Formula, Symmetry, Theory, Result
Ni₂GaGe₃, C222₁, r²SCAN, imaginary part of the interband dielectric function at 0.5 eV 58; imaginary part of the interband dielectric function at 0.75 eV 50; imaginary part of the interband dielectric function at 1 eV 42; imaginary part of the interband dielectric function at 1.25 eV 29; imaginary part of the interband dielectric function at 1.5 eV 26; imaginary part of the interband dielectric function at 2 eV 25
NiPd₂Au, R3̄m, r²SCAN, imaginary part of the interband dielectric function at 0.5 eV 40; imaginary part of the interband dielectric function at 0.75 eV 43; imaginary part of the interband dielectric function at 1 eV 43; imaginary part of the interband dielectric function at 1.25 eV 34; imaginary part of the interband dielectric function at 1.5 eV 29; imaginary part of the interband dielectric function at 2 eV 20
LaCu₂Zn, Pnma, r²SCAN, imaginary part of the interband dielectric function at 0.5 eV 65; imaginary part of the interband dielectric function at 0.75 eV 54; imaginary part of the interband dielectric function at 1 eV 40; imaginary part of the interband dielectric function at 1.25 eV 29; imaginary part of the interband dielectric function at 1.5 eV 23; imaginary part of the interband dielectric function at 2 eV 21
UCoGa, P6̄2m, r²SCAN, imaginary part of the interband dielectric function at 3 eV 18; imaginary part of the interband dielectric function at 5 eV 10
Sr₂YPt₉, R3̄m, r²SCAN, imaginary part of the interband dielectric function at 0.5 eV 77; imaginary part of the interband dielectric function at 0.75 eV 48; imaginary part of the interband dielectric function at 1 eV 41; imaginary part of the interband dielectric function at 1.25 eV 36; imaginary part of the interband dielectric function at 1.5 eV 37; imaginary part of the interband dielectric function at 2 eV 20
Ti2Pd3Au6, C2/m, r²SCAN, imaginary part of the interband dielectric function at 3 eV 22; imaginary part of the interband dielectric function at 5 eV 6.6
Y₅Al₂As, I4/mcm, r²SCAN, imaginary part of the interband dielectric function at 0.5 eV 44; imaginary part of the interband dielectric function at 0.75 eV 26; imaginary part of the interband dielectric function at 1 eV 30; imaginary part of the interband dielectric function at 1.25 eV 30; imaginary part of the interband dielectric function at 1.5 eV 26; imaginary part of the interband dielectric function at 2 eV 14
zirconium monoarsenide (ZrAs), Fm3̄m, r²SCAN, imaginary part of the interband dielectric function at 3 eV 11; imaginary part of the interband dielectric function at 5 eV 12
ScRuPdAl, F4̄3m, r²SCAN, imaginary part of the interband dielectric function at 0.5 eV 82; imaginary part of the interband dielectric function at 0.75 eV 69; imaginary part of the interband dielectric function at 1 eV 49; imaginary part of the interband dielectric function at 1.25 eV 31; imaginary part of the interband dielectric function at 1.5 eV 20; imaginary part of the interband dielectric function at 2 eV 13
ordered Pd₃Sn₀.₇₅Ge₀.₂₅, P4/mmm, r²SCAN, imaginary part of the interband dielectric function at 0.5 eV 41; imaginary part of the interband dielectric function at 0.75 eV 45; imaginary part of the interband dielectric function at 1 eV 41; imaginary part of the interband dielectric function at 1.25 eV 58; imaginary part of the interband dielectric function at 1.5 eV 54; imaginary part of the interband dielectric function at 2 eV 37
Pd2Pt2P, Ccc2, r²SCAN, imaginary part of the interband dielectric function at 3 eV 12; imaginary part of the interband dielectric function at 5 eV 8.2
Hf₂Zr₂N₃, C2/m, r²SCAN, imaginary part of the interband dielectric function at 0.5 eV 36; imaginary part of the interband dielectric function at 0.75 eV 43; imaginary part of the interband dielectric function at 1 eV 35; imaginary part of the interband dielectric function at 1.25 eV 31; imaginary part of the interband dielectric function at 1.5 eV 27; imaginary part of the interband dielectric function at 2 eV 24
Ca₂SbO₂Se₂, C2/m, r²SCAN, imaginary part of the interband dielectric function at 3 eV 3.0; imaginary part of the interband dielectric function at 5 eV 8.1
Ti2V2Rh, I4/mmm, r²SCAN, imaginary part of the interband dielectric function at 3 eV 18; imaginary part of the interband dielectric function at 5 eV 9.4
ZrNb₂AlB₈, P6/mmm, r²SCAN, imaginary part of the interband dielectric function at 3 eV 16; imaginary part of the interband dielectric function at 5 eV 9.3
Mg₂Ir₃Zn₆, C2/m, r²SCAN, imaginary part of the interband dielectric function at 0.5 eV 69; imaginary part of the interband dielectric function at 0.75 eV 39; imaginary part of the interband dielectric function at 1 eV 33; imaginary part of the interband dielectric function at 1.25 eV 24; imaginary part of the interband dielectric function at 1.5 eV 18; imaginary part of the interband dielectric function at 2 eV 13
ScCuSn₂, Cmcm, r²SCAN, imaginary part of the interband dielectric function at 0.5 eV 76; imaginary part of the interband dielectric function at 0.75 eV 65; imaginary part of the interband dielectric function at 1 eV 47; imaginary part of the interband dielectric function at 1.25 eV 36; imaginary part of the interband dielectric function at 1.5 eV 28; imaginary part of the interband dielectric function at 2 eV 23
Sr₅Al₅Bi, P6̄m2, r²SCAN, imaginary part of the interband dielectric function at 0.5 eV 28; imaginary part of the interband dielectric function at 0.75 eV 23; imaginary part of the interband dielectric function at 1 eV 31; imaginary part of the interband dielectric function at 1.25 eV 29; imaginary part of the interband dielectric function at 1.5 eV 28; imaginary part of the interband dielectric function at 2 eV 18
Sc2VNi9, P4/mmm, r²SCAN, imaginary part of the interband dielectric function at 0.5 eV 13; imaginary part of the interband dielectric function at 0.75 eV 36; imaginary part of the interband dielectric function at 1 eV 42; imaginary part of the interband dielectric function at 1.25 eV 49; imaginary part of the interband dielectric function at 1.5 eV 54; imaginary part of the interband dielectric function at 2 eV 38
KPtGe₂, Cmcm, r²SCAN, imaginary part of the interband dielectric function at 0.5 eV 28; imaginary part of the interband dielectric function at 0.75 eV 27; imaginary part of the interband dielectric function at 1 eV 17; imaginary part of the interband dielectric function at 1.25 eV 17; imaginary part of the interband dielectric function at 1.5 eV 15; imaginary part of the interband dielectric function at 2 eV 11
Ba₂GeSe, Cmcm, r²SCAN+rVV10, imaginary part of the interband dielectric function at 0.5 eV 8.2; imaginary part of the interband dielectric function at 0.75 eV 8.7; imaginary part of the interband dielectric function at 1 eV 3.7; imaginary part of the interband dielectric function at 1.25 eV 2.4; imaginary part of the interband dielectric function at 1.5 eV 2.5; imaginary part of the interband dielectric function at 2 eV 4.9
MnFe₄IrSi₂, P4̄m2, r²SCAN, imaginary part of the interband dielectric function at 3 eV 12; imaginary part of the interband dielectric function at 5 eV 8.8
Ti₄Ir₅Ga, P4/mmm, r²SCAN, imaginary part of the interband dielectric function at 0.5 eV 40; imaginary part of the interband dielectric function at 0.75 eV 21; imaginary part of the interband dielectric function at 1 eV 11; imaginary part of the interband dielectric function at 1.25 eV 16; imaginary part of the interband dielectric function at 1.5 eV 21; imaginary part of the interband dielectric function at 2 eV 26
Ti₃SiC, Pnma, r²SCAN, imaginary part of the interband dielectric function at 3 eV 14; imaginary part of the interband dielectric function at 5 eV 10
Sc₆AsP₅, C2/m, r²SCAN, imaginary part of the interband dielectric function at 3 eV 12; imaginary part of the interband dielectric function at 5 eV 11
KAu4In6, P-6m2, r²SCAN, imaginary part of the interband dielectric function at 0.5 eV 133; imaginary part of the interband dielectric function at 0.75 eV 108; imaginary part of the interband dielectric function at 1 eV 72; imaginary part of the interband dielectric function at 1.25 eV 40; imaginary part of the interband dielectric function at 1.5 eV 23; imaginary part of the interband dielectric function at 2 eV 17
Mg₅Ir₂Cu, Pbam, r²SCAN, imaginary part of the interband dielectric function at 0.5 eV 141; imaginary part of the interband dielectric function at 0.75 eV 89; imaginary part of the interband dielectric function at 1 eV 49; imaginary part of the interband dielectric function at 1.25 eV 25; imaginary part of the interband dielectric function at 1.5 eV 18; imaginary part of the interband dielectric function at 2 eV 14
ordered SrTa₀.₅Nb₀.₅O₃, Fm3̄m, r²SCAN, imaginary part of the interband dielectric function at 3 eV 0.45; imaginary part of the interband dielectric function at 5 eV 0.78
Ag₂SeBr₅, Cmcm, r²SCAN+rVV10, imaginary part of the interband dielectric function at 0.5 eV 0.00; imaginary part of the interband dielectric function at 0.75 eV 0.02; imaginary part of the interband dielectric function at 1 eV 0.11; imaginary part of the interband dielectric function at 1.25 eV 0.21; imaginary part of the interband dielectric function at 1.5 eV 0.62; imaginary part of the interband dielectric function at 2 eV 3.2
Au₇GaSn₂Sb₂, I4/mmm, r²SCAN, imaginary part of the interband dielectric function at 0.5 eV 92; imaginary part of the interband dielectric function at 0.75 eV 55; imaginary part of the interband dielectric function at 1 eV 40; imaginary part of the interband dielectric function at 1.25 eV 27; imaginary part of the interband dielectric function at 1.5 eV 19; imaginary part of the interband dielectric function at 2 eV 15
CaYCuZn, P4mm, r²SCAN, imaginary part of the interband dielectric function at 3 eV 9.3; imaginary part of the interband dielectric function at 5 eV 5.0
Sr₂Ag₃AuZn₄, P4̄m2, r²SCAN, imaginary part of the interband dielectric function at 3 eV 4.1; imaginary part of the interband dielectric function at 5 eV 3.9